## Hf₄TiN₅ (310) [I4/m], outermost layer Hf₄TiN₅, subsurface Hf₄TiN₅
DFT-r2SCAN results
work function: 2.17 eV

## ZrTaN [P3m1]
DFT-r2SCAN results
net moment: 0.00 μB/atom